Simulation summary

With PET-OMat-S (machine-learned potential), we obtain for RhNi5Cu2Al8 (Cmmm, no. 65) a conventional cell volume (Z = 2) of 400.4 Å³.

Calculations on TiGeSi (C2/c, no. 15) with DFT (r2SCAN) yield a conventional cell volume (12 atoms) of 178.8 Å³ and a volume per atom of 14.90 Å³.

With DFT-LDA, we obtain for SnCd2SSe2 (P3m1, no. 156) a conventional cell volume of 133.5 Å³, a number of formula units Z of 1 and a volume per atom of 22.26 Å³.

Calculations on CrAu2 (I4/mmm) with r2SCAN+rVV10 yield a conventional cell volume of 100.0 Å³ and a number of formula units Z of 2.